Computed values

1. Y3IrPtAl2Sn2 [Amm2, #38]: DFT (r2SCAN) field gradient Vzz (Al) -2.95 ×10²¹ V/m², field gradient's asymmetry (Al) 0.40, quadrupole coupling size (Al) 10.4 MHz, highest NQR line (Al) 3.04 MHz, field gradient Vzz (Sn) -15.7 ×10²¹ V/m², field gradient's asymmetry (Sn) 0.28
2. NaAgInF6 [P4_2nm, #102]: DFT (r2SCAN) field gradient Vzz (Na) -1.13 ×10²¹ V/m², field gradient's asymmetry (Na) 0.56, quadrupole coupling size (Na) 2.84 MHz, highest NQR line (Na) 1.49 MHz, field gradient Vzz (Ag) 27.9 ×10²¹ V/m², field gradient's asymmetry (Ag) 0.21
3. ScNi5Zn7 [Imm2, #44]: DFT (r2SCAN) field gradient Vzz (Sc) 1.06 ×10²¹ V/m², field gradient's asymmetry (Sc) 0.33, quadrupole coupling size (Sc) 5.64 MHz, highest NQR line (Sc) 1.20 MHz
4. ZrOSCl6 [P2_1/c, #14]: r2SCAN+rVV10 field gradient Vzz (Zr) 2.76 ×10²¹ V/m², field gradient's asymmetry (Zr) 0.21, quadrupole coupling size (Zr) 11.7 MHz, highest NQR line (Zr) 3.49 MHz, field gradient Vzz (O) 12.6 ×10²¹ V/m², field gradient's asymmetry (O) 0.16
5. SrIr2Ga2 [P4/nmm]: DFT (r2SCAN) field gradient Vzz (Sr) -0.26 ×10²¹ V/m², field gradient's asymmetry (Sr) 0.00, quadrupole coupling size (Sr) 1.88 MHz, highest NQR line (Sr) 0.314 MHz
6. C9H18N2O3S [P2_1, #4]: r2SCAN+rVV10 field gradient Vzz (S) 3.60 ×10²¹ V/m², field gradient's asymmetry (S) 0.64, quadrupole coupling size (S) 6.04 MHz, highest NQR line (S) 3.22 MHz
7. ZrNiRhAu [Pmmm]: DFT (r2SCAN) field gradient Vzz (Zr) -0.91 ×10²¹ V/m², field gradient's asymmetry (Zr) 0.78, quadrupole coupling size (Zr) 3.87 MHz, highest NQR line (Zr) 1.06 MHz, field gradient Vzz (Ni) -2.75 ×10²¹ V/m², field gradient's asymmetry (Ni) 0.56
8. Pt3GaB [R32, #155]: DFT (r2SCAN) field gradient Vzz (Ga) 7.54 ×10²¹ V/m², field gradient's asymmetry (Ga) 0.00, quadrupole coupling size (Ga) 31.2 MHz, highest NQR line (Ga) 15.6 MHz, field gradient's asymmetry (B) 0.00
9. LiTl2ScBr6 [P21/c]: r2SCAN+rVV10 field gradient Vzz (Sc) -0.165 ×10²¹ V/m², field gradient's asymmetry (Sc) 0.80, quadrupole coupling size (Sc) 0.878 MHz, highest NQR line (Sc) 0.175 MHz
10. ScHfTe4 [P2/m, #10]: r2SCAN+rVV10 field gradient Vzz (Sc) -1.20 ×10²¹ V/m², field gradient's asymmetry (Sc) 0.32, quadrupole coupling size (Sc) 6.39 MHz, highest NQR line (Sc) 1.35 MHz, field gradient Vzz (Hf) -7.19 ×10²¹ V/m², field gradient's asymmetry (Hf) 0.43
11. Hf2NiSi3 [Fmmm, #69]: DFT (r2SCAN) field gradient Vzz (Ni) -5.23 ×10²¹ V/m², field gradient's asymmetry (Ni) 0.03, quadrupole coupling size (Ni) 20.5 MHz, highest NQR line (Ni) 10.3 MHz
12. Ba2Pd2Si [Fdd2, #43]: DFT (r2SCAN) field gradient Vzz (Ba) -15.6 ×10²¹ V/m², field gradient's asymmetry (Ba) 0.63, quadrupole coupling size (Ba) 88.8 MHz, highest NQR line (Ba) 47.2 MHz, field gradient Vzz (Pd) -15.9 ×10²¹ V/m², field gradient's asymmetry (Pd) 0.59
13. GaSn [Pmmn]: DFT (r2SCAN) field gradient Vzz (Ga) 2.83 ×10²¹ V/m², field gradient's asymmetry (Ga) 0.38, quadrupole coupling size (Ga) 11.7 MHz, highest NQR line (Ga) 5.98 MHz, field gradient Vzz (Sn) -3.36 ×10²¹ V/m², field gradient's asymmetry (Sn) 0.38
14. CaCd2In [Cmcm, #63]: DFT (r2SCAN) field gradient Vzz (In) 5.41 ×10²¹ V/m², field gradient's asymmetry (In) 0.34, quadrupole coupling size (In) 101 MHz, highest NQR line (In) 16.7 MHz
15. Ca6RuO8 [Fm-3m]: DFT (r2SCAN) field gradient Vzz (Ca) 3.09 ×10²¹ V/m², field gradient's asymmetry (Ca) 0.47, quadrupole coupling size (Ca) 3.04 MHz, highest NQR line (Ca) 0.637 MHz, field gradient Vzz (Ru) 17.1 ×10²¹ V/m², field gradient's asymmetry (Ru) 0.00
16. LaY3Mg [C2/m, #12]: DFT (r2SCAN) field gradient Vzz (La) -2.82 ×10²¹ V/m², field gradient's asymmetry (La) 0.69, quadrupole coupling size (La) 14.0 MHz, highest NQR line (La) 2.85 MHz, field gradient Vzz (Mg) 0.17 ×10²¹ V/m², field gradient's asymmetry (Mg) 0.70